CsK<sub>3</sub>S<sub>2</sub> (P-4m2) was studied in DFT-r2SCAN, where its unit cell volume (6 atoms) equals 222.0 Å³ and its volume per atom equals 37.01 Å³. Within DFT (LDA), Na<sub>4</sub>MgTe<sub>2</sub>BrCl (I4mm) is found to have a unit cell volume of 445.4 Å³, a number of atoms in the cell of 18 and a volume per atom of 24.74 Å³. B<sub>4</sub>N<sub>3</sub>Sb (Imm2) was studied in PBE+D3(BJ), where its unit cell volume (16 atoms) equals 215.0 Å³. Within DFT-r2SCAN, BaSrMg<sub>4</sub>Ag<sub>6</sub> (P6/mmm) is found to have a unit cell volume of 280.3 Å³ and a number of formula units Z of 1. InAl3N4 (R3m) was studied in DFT-PBEsol, where its unit cell volume (hexagonal axes) equals 279.8 Å³ and its number of formula units Z equals 3. Within DFT-PBE, Sr2Hg4CdTl (R-3m) is found to have a unit cell volume (hexagonal axes, 24 atoms) of 682.6 Å³. Within r2SCAN+rVV10, La<sub>3</sub>Sb<sub>2</sub>O (Pnma) is found to have a unit cell volume of 709.0 Å³ and a number of formula units Z of 4. MgSc2Te4 (C2/m) was studied in r2SCAN+rVV10, where its unit cell volume equals 402.2 Å³ and its number of formula units Z equals 2. Within DFT-PBEsol, PbNbNO<sub>2</sub> (P4/mmm) is found to have a unit cell volume (Z = 1) of 66.01 Å³. Within B3LYP, Ag2CdSiSTe3 (Cm) is found to have a unit cell volume (Z = 2) of 493.7 Å³. Bi(TeO<sub>3</sub>)F (P2<sub>1</sub>/c) was studied in r2SCAN+D4, where its unit cell volume (Z = 4) equals 369.8 Å³. Ce<sub>3</sub>Si<sub>4</sub> (Immm) was studied in DFT-r2SCAN, where its unit cell volume equals 315.0 Å³, its number of formula units Z equals 2 and its volume per atom equals 22.50 Å³. CdMg4S4Se (R3m) was studied in DFT-PBEsol, where its unit cell volume (hexagonal axes) equals 709.4 Å³ and its number of formula units Z equals 3. Th<sub>2</sub>Ge<sub>2</sub>Sb (I4/mmm) was studied in r2SCAN+rVV10, where its unit cell volume (Z = 4) equals 536.4 Å³ and its volume per atom equals 26.82 Å³. Within DFT-r2SCAN, Sc<sub>3</sub>Zr<sub>4</sub>N<sub>8</sub> (P-1) is found to have a unit cell volume (15 atoms) of 186.6 Å³. In<sub>3</sub>AlP<sub>2</sub>As<sub>2</sub> (Amm2) was studied in PET-OMAD-S (machine-learned potential), where its unit cell volume (16 atoms) equals 406.2 Å³. Within r2SCANh, TaVO<sub>5</sub> (Pnma) is found to have a unit cell volume (28 atoms) of 456.7 Å³. Within PET-MAD-S 1.6 (machine-learned potential), Pb4ZnS3Se2 (I4mm) is found to have a unit cell volume (Z = 2) of 528.6 Å³ and a volume per atom of 26.43 Å³. Within DFT-PBE, HfZrO<sub>4</sub> (Pc) is found to have a unit cell volume of 142.2 Å³ and a number of atoms in the cell of 12. Within rigid-ion Morse (force field), stishovite (SiO<sub>2</sub>) is found to have a unit cell volume (Z = 2) of 50.11 Å³. Within r2SCAN+rVV10, Cs<sub>3</sub>Y<sub>2</sub>ScS<sub>6</sub> (C2/m) is found to have a unit cell volume of 662.4 Å³, a number of formula units Z of 2 and a volume per atom of 27.60 Å³. Within SevenNet-0 (machine-learned potential), SrNb<sub>2</sub>Se<sub>6</sub> (C2/m) is found to have a unit cell volume of 541.8 Å³ and a number of atoms in the cell of 18. Within MACE-MPA-0 (machine-learned potential), zinc-blende SiGe is found to have a unit cell volume of 173.6 Å³ and a number of formula units Z of 4. Mg3Hg2ZnTe6 (P3m1) was studied in PET-MAD-S 1.6 (machine-learned potential), where its unit cell volume (Z = 1) equals 402.1 Å³.